First-principles data

We ran r²SCAN on rhombohedral Fe2Ce5B6 (R-3m, rhombohedral) and found that its PDOS(E_F) of cerium 5d orbitals per eV per atom of Ce is 0.34, its PDOS(E_F) of cerium 4f orbitals per eV per atom of Ce is 1.57, its PDOS(E_F) of iron 3d orbitals per eV per atom of Fe is 0.70 and its PDOS(E_F) of boron 2p orbitals per eV per atom of B is 0.073.
We ran r²SCAN on MnAu3Zn (P21/m) and found that its PDOS(E_F) of manganese 3d orbitals per eV per atom of Mn is 0.30, its PDOS(E_F) of gold 5d orbitals per eV per atom of Au is 0.054 and its PDOS(E_F) of zinc 3d orbitals per eV per atom of Zn is 0.005.
We ran r²SCAN on WRuIr6 (P4/mmm) and found that its PDOS(E_F) of tungsten 5d orbitals per eV per atom of W is 0.77, its PDOS(E_F) of ruthenium 4d orbitals per eV per atom of Ru is 1.80 and its PDOS(E_F) of iridium 5d orbitals per eV per atom of Ir is 0.61.
We ran r²SCAN on SrNi2As2 (P4/nmm) and found that its PDOS(E_F) of strontium 4d orbitals per eV per atom of Sr is 0.35, its PDOS(E_F) of nickel 3d orbitals per eV per atom of Ni is 0.85, its PDOS(E_F) of arsenic 4s orbitals per eV per atom of As is 0.055 and its PDOS(E_F) of arsenic 4p orbitals per eV per atom of As is 0.45.
We ran r²SCAN on NiSi3P2 (P1) and found that its PDOS(E_F) of nickel 3d orbitals per eV per atom of Ni is 0.035, its PDOS(E_F) of silicon 3p orbitals per eV per atom of Si is 0.022 and its PDOS(E_F) of phosphorus 3p orbitals per eV per atom of P is 0.025.
When tetragonal Tc2PuGe2C (P4/mmm, tetragonal) is calculated with r²SCAN, the PDOS(E_F) of plutonium 6d orbitals per eV per atom of Pu is 0.30, the PDOS(E_F) of plutonium 5f orbitals per eV per atom of Pu is 4.08, the PDOS(E_F) of technetium 4d orbitals per eV per atom of Tc is 0.65, the PDOS(E_F) of germanium 4s orbitals per eV per atom of Ge is 0.021, the PDOS(E_F) of germanium 4p orbitals per eV per atom of Ge is 0.20 and the PDOS(E_F) of carbon 2p orbitals per eV per atom of C is 0.16.
When tetragonal RuMn4Ti5 (P4/mmm, tetragonal) is calculated with r²SCAN, the PDOS(E_F) of titanium 3d orbitals per eV per atom of Ti is 0.55, the PDOS(E_F) of manganese 3d orbitals per eV per atom of Mn is 0.88 and the PDOS(E_F) of ruthenium 4d orbitals per eV per atom of Ru is 0.18.
When tetragonal Pt2NiZr (P4/mmm, tetragonal) is calculated with r²SCAN, the PDOS(E_F) of zirconium 4d orbitals per eV per atom of Zr is 0.17, the PDOS(E_F) of nickel 3d orbitals per eV per atom of Ni is 0.23 and the PDOS(E_F) of platinum 5d orbitals per eV per atom of Pt is 0.041.
We ran r²SCAN on tetragonal Al4AuCo3 (P4/mmm, tetragonal) and found that its PDOS(E_F) of cobalt 3d orbitals per eV per atom of Co is 0.29, its PDOS(E_F) of gold 5d orbitals per eV per atom of Au is 0.051 and its PDOS(E_F) of aluminum 3p orbitals per eV per atom of Al is 0.14.
When B2 GaIr is calculated with r²SCAN, the PDOS(E_F) of iridium 5d orbitals per eV per atom of Ir is 0.35, the PDOS(E_F) of gallium 4s orbitals per eV per atom of Ga is 0.057 and the PDOS(E_F) of gallium 4p orbitals per eV per atom of Ga is 0.074.
When orthorhombic Ga3PtRh (Immm, orthorhombic) is calculated with r²SCAN, the PDOS(E_F) of rhodium 4d orbitals per eV per atom of Rh is 0.33, the PDOS(E_F) of platinum 5d orbitals per eV per atom of Pt is 0.16, the PDOS(E_F) of gallium 4s orbitals per eV per atom of Ga is 0.060 and the PDOS(E_F) of gallium 4p orbitals per eV per atom of Ga is 0.24.
When L12 Tl3La (Pm-3m, cubic) is calculated with r²SCAN, the PDOS(E_F) of lanthanum 5d orbitals per eV per atom of La is 0.75, the PDOS(E_F) of lanthanum 4f orbitals per eV per atom of La is 0.11, the PDOS(E_F) of thallium 6s orbitals per eV per atom of Tl is 0.059 and the PDOS(E_F) of thallium 6p orbitals per eV per atom of Tl is 0.35.
We ran r²SCAN on monoclinic Ir2BaSb2 (P2_1/m, monoclinic) and found that its PDOS(E_F) of barium 5d orbitals per eV per atom of Ba is 0.36, its PDOS(E_F) of iridium 5d orbitals per eV per atom of Ir is 0.59, its PDOS(E_F) of antimony 5s orbitals per eV per atom of Sb is 0.031 and its PDOS(E_F) of antimony 5p orbitals per eV per atom of Sb is 0.34.
When monoclinic Sc6Si2AsSe3 (C2/m, monoclinic) is calculated with r²SCAN, the PDOS(E_F) of scandium 3d orbitals per eV per atom of Sc is 0.32, the PDOS(E_F) of silicon 3p orbitals per eV per atom of Si is 0.092, the PDOS(E_F) of arsenic 4s orbitals per eV per atom of As is 0.001, the PDOS(E_F) of arsenic 4p orbitals per eV per atom of As is 0.045 and the PDOS(E_F) of selenium 4p orbitals per eV per atom of Se is 0.042.
We ran r²SCAN on monoclinic NiCoY2 (P2_1/m, monoclinic) and found that its PDOS(E_F) of yttrium 4d orbitals per eV per atom of Y is 0.46, its PDOS(E_F) of cobalt 3d orbitals per eV per atom of Co is 0.42 and its PDOS(E_F) of nickel 3d orbitals per eV per atom of Ni is 0.30.
When tetragonal BiSn5La8 (I-4, tetragonal) is calculated with r²SCAN, the PDOS(E_F) of lanthanum 5d orbitals per eV per atom of La is 1.30, the PDOS(E_F) of lanthanum 4f orbitals per eV per atom of La is 0.080, the PDOS(E_F) of tin 5s orbitals per eV per atom of Sn is 0.010, the PDOS(E_F) of tin 5p orbitals per eV per atom of Sn is 0.10, the PDOS(E_F) of bismuth 6s orbitals per eV per atom of Bi is 0.009 and the PDOS(E_F) of bismuth 6p orbitals per eV per atom of Bi is 0.070.
We ran r²SCAN on TaReSi (P-62m) and found that its PDOS(E_F) of tantalum 5d orbitals per eV per atom of Ta is 1.07, its PDOS(E_F) of rhenium 5d orbitals per eV per atom of Re is 0.90 and its PDOS(E_F) of silicon 3p orbitals per eV per atom of Si is 0.093.
When monoclinic SnLa4AsS2 (P2/m, monoclinic) is calculated with r2SCAN+rVV10, the PDOS(E_F) of lanthanum 5d orbitals per eV per atom of La is 0.46, the PDOS(E_F) of lanthanum 4f orbitals per eV per atom of La is 0.083, the PDOS(E_F) of tin 5s orbitals per eV per atom of Sn is 0.001, the PDOS(E_F) of tin 5p orbitals per eV per atom of Sn is 0.28, the PDOS(E_F) of arsenic 4s orbitals per eV per atom of As is 0.001 and the PDOS(E_F) of arsenic 4p orbitals per eV per atom of As is 0.068.
We ran r²SCAN on cubic GaZnYCa (F-43m, cubic) and found that its PDOS(E_F) of calcium 3d orbitals per eV per atom of Ca is 0.42, its PDOS(E_F) of yttrium 4d orbitals per eV per atom of Y is 0.61, its PDOS(E_F) of zinc 3d orbitals per eV per atom of Zn is 0.005, its PDOS(E_F) of gallium 4s orbitals per eV per atom of Ga is 0.026 and its PDOS(E_F) of gallium 4p orbitals per eV per atom of Ga is 0.18.
When orthorhombic Cu2Pd7Mn3 (Fmmm, orthorhombic) is calculated with r²SCAN, the PDOS(E_F) of manganese 3d orbitals per eV per atom of Mn is 0.18, the PDOS(E_F) of palladium 4d orbitals per eV per atom of Pd is 0.24 and the PDOS(E_F) of copper 3d orbitals per eV per atom of Cu is 0.12.
When tetragonal Cu3Zr2Sc (P4/mmm, tetragonal) is calculated with r²SCAN, the PDOS(E_F) of scandium 3d orbitals per eV per atom of Sc is 0.79, the PDOS(E_F) of zirconium 4d orbitals per eV per atom of Zr is 0.88 and the PDOS(E_F) of copper 3d orbitals per eV per atom of Cu is 0.12.
We ran r²SCAN on orthorhombic Ga3MgCa (Cmcm, orthorhombic) and found that its PDOS(E_F) of calcium 3d orbitals per eV per atom of Ca is 0.38, its PDOS(E_F) of gallium 4s orbitals per eV per atom of Ga is 0.020 and its PDOS(E_F) of gallium 4p orbitals per eV per atom of Ga is 0.45.
When orthorhombic Ba6Si2Sb (Immm, orthorhombic) is calculated with r²SCAN, the PDOS(E_F) of barium 5d orbitals per eV per atom of Ba is 0.35, the PDOS(E_F) of silicon 3p orbitals per eV per atom of Si is 0.078, the PDOS(E_F) of antimony 5s orbitals per eV per atom of Sb is 0.005 and the PDOS(E_F) of antimony 5p orbitals per eV per atom of Sb is 0.028.
We ran r²SCAN on orthorhombic Zr2ScN3 (Immm, orthorhombic) and found that its PDOS(E_F) of scandium 3d orbitals per eV per atom of Sc is 0.26, its PDOS(E_F) of zirconium 4d orbitals per eV per atom of Zr is 0.48 and its PDOS(E_F) of nitrogen 2p orbitals per eV per atom of N is 0.091.